CdZnSe2 (P3m1) / PBE / cell volume V: 106.6 Å³ / number of formula units Z: 1
CuNaSe (P63/mmc) / PBEsol / cell volume V: 118.8 Å³ / number of formula units Z: 2 / volume per atom: 19.80 Å³
Au2TiSe3 (Imm2) / MS2 / unit-cell volume: 283.7 Å³ / number of formula units Z: 2
Ni4Mg2C (I4/mmm) / r2SCAN / cell volume V (Z = 2): 182.4 Å³
Sn4Ge4SeSTe6 (Pm) / LDA / unit cell volume (16 atoms): 425.6 Å³ / volume per atom: 26.60 Å³
Pb3BeS4 (P-43m) / TPSS / unit-cell volume (Z = 1): 234.3 Å³
CsAlSiO4 (Pna21) / SevenNet-l3i5 (machine-learned potential) / cell volume V (28 atoms): 475.7 Å³
TaLi2SbO6 (R-3) / r2SCAN / cell volume (hexagonal axes): 313.8 Å³ / number of formula units Z: 3
CoCrNb (Imma) / r2SCAN / volume of the conventional unit cell: 160.9 Å³ / number of atoms in the cell: 12
RuZrSr2O6 (Pmna) / SevenNet-l3i5 (machine-learned potential) / unit-cell volume (20 atoms): 270.0 Å³
sodium trifluorozincate (R3c) / r2SCAN / volume of the conventional unit cell (hexagonal axes, Z = 6): 357.3 Å³
IrPS (P213) / r2SCAN / cell volume V: 182.0 Å³ / number of atoms in the cell: 12 / volume per atom: 15.17 Å³
IrTeSe2 (P1) / r2SCAN / unit cell volume: 195.1 Å³ / number of atoms in the cell: 8
Ce2Mn9Fe8 (R-3m) / r2SCAN / cell volume (hexagonal axes, 57 atoms): 855.0 Å³
BaAs2O6 (C2/c) / r2SCAN / conventional cell volume: 513.4 Å³ / number of atoms in the cell: 36 / volume per atom: 14.26 Å³
Hf2InSc6As3S9 (P-3m1) / r2SCAN / unit-cell volume (Z = 1): 518.3 Å³